DFT results

When the (100) surface plane of La6AgGa (space group #139) (10.6 Å thick film) is calculated with DFT (PBEsol), the near-Fermi-level density of states (DOS, window half-width ≈ 0.2 eV) is 1.157 states/eV per atom.